DFT results

Q: What does Meep, on r2SCAN give for Ti4MnPd3 (P4/mmm)?
A: The wire-grid extinction ratio at 365 nm is 34.6 dB and the wire-grid transmittance at 365 nm is 65 %.

Q: What does Meep, on r2SCAN give for Hf4CN2 (C2/m)?
A: The wire-grid extinction ratio at 365 nm is 22.6 dB and the wire-grid transmittance at 365 nm is 66 %.

Task: estimate the Meep, on r2SCAN result for Nd2Cu2Hg (P4/mbm).
Answer: wire-grid extinction ratio at 365 nm 28.6 dB and wire-grid transmittance at 365 nm 66 %

Q: What does Meep, on r2SCAN give for Pd16B3 (C2/c)?
A: The wire-grid extinction ratio at 365 nm is 21.7 dB and the wire-grid transmittance at 365 nm is 65 %.

Task: estimate the Meep, on r2SCAN result for Pr4Te3Se (Pm-3m).
Answer: wire-grid extinction ratio at 365 nm 8.1 dB and wire-grid transmittance at 365 nm 80 %